First-principles data

Calculations on EuGdSe2 [R-3m, rhombohedral] with r²SCAN+rVV10 yield a mean atoms-in-molecules (AIM) charge on Eu of 1.35 e, a mean atoms-in-molecules (AIM) charge on Gd of 1.65 e and a mean atoms-in-molecules (AIM) charge on Se of -1.50 e.